{"compound": "K2Li2ThO4", "space_group": "C2/m", "method": "r2SCAN", "ρ_calc [g/cc]": 4.492, "average nearest-neighbor distance [Å]": 2.174, "lattice parameter along the a axis [Å]": 12.19, "unit-cell edge length b [Å]": 3.634, "c [Å]": 8.729, "β angle of the conventional unit cell [deg]": 132.1}
{"compound": "Mg3Ga2O4", "space_group": "Pm", "method": "r2SCAN", "ρ_calc [g/cc]": 4.58, "energy relative to competing phases [meV per atom]": 61, "cohesive energy (E_coh) [eV/atom]": 4.78, "DOS at EF [per eV per atom]": 0.06}
{"compound": "TlIn8Pb2", "space_group": "I4/mmm", "method": "r2SCAN", "ρ_calc [g/cc]": 8.39, "cohesive energy (E_coh) [eV/atom]": 2.43, "DOS at EF [per eV per atom]": 0.458}
{"compound": "rock salt ThC", "space_group": "Fm-3m", "method": "r2SCAN", "ρ_calc [g/cc]": 10.51, "energy relative to competing phases [meV per atom]": -2, "cohesive energy (E_coh) [eV/atom]": 7.19, "DOS at EF [per eV per atom]": 0.40, "observed": "density 10.6 g/cm³ (cubic, 298 K), cohesive energy 1435 kJ/mol (heats of formation)"}
{"compound": "FeNi2", "space_group": "Immm", "method": "r2SCAN", "ρ_calc [g/cc]": 8.76, "energy relative to competing phases [meV per atom]": 37, "cohesive energy (E_coh) [eV/atom]": 4.74, "DOS at EF [per eV per atom]": 0.63, "observed": "FeNi2 (awaruite, Pm-3m): density 8.1 g/cm³ (natural mineral, specific gravity, minor Co, S and SiO2)"}
{"compound": "glassy Ti64N36", "method": "r2SCAN", "remark": "a learned potential made the glass", "volumetric mass density [g/cc]": 4.817, "average atomic coordination": 10.353, "average bond distance [Å]": 2.586, "formation energy relative to the pure elements [eV/atom]": -1.215}
{"compound": "glassy SiO2–GeO2–ZnO–TiO2 (56 mol% SiO2, 25 mol% GeO2, 12 mol% ZnO, 7 mol% TiO2)", "method": "r2SCAN+rVV10", "remark": "a learned potential made the glass", "volumetric mass density [g/cc]": 2.885, "tensile modulus [GPa]": 53.232, "mean cation coordination number": 4.034, "average bond distance [Å]": 1.710, "formation energy relative to the pure elements [eV/atom]": -2.517}
{"compound": "ErCo2B2", "space_group": "I4/mmm", "method": "r2SCAN", "ρ_calc [g/cc]": 8.95, "energy relative to competing phases [meV per atom]": -38, "DOS at EF [per eV per atom]": 0.30}
{"compound": "glassy Si0.66Zr0.22Ba0.12O0.48N0.93", "method": "r2SCAN+rVV10", "remark": "a learned potential made the glass", "density d [g/cc]": 3.94}
{"compound": "melt-quenched amorphous Co58Si18B16Zr8", "method": "r2SCAN", "remark": "a learned potential made the glass", "density d [g/cc]": 7.38}
{"compound": "CaPbF6", "space_group": "Fm-3m", "method": "r2SCAN", "ρ_calc [g/cc]": 3.74, "energy relative to competing phases [meV per atom]": 8, "cohesive energy (E_coh) [eV/atom]": 4.14}
{"compound": "melt-quenched amorphous Fe53Co31B16", "method": "r2SCAN", "remark": "a learned potential made the glass", "volumetric mass density [g/cc]": 7.775, "average atomic coordination": 12.335, "average bond distance [Å]": 2.475, "formation energy relative to the pure elements [eV/atom]": 0.024}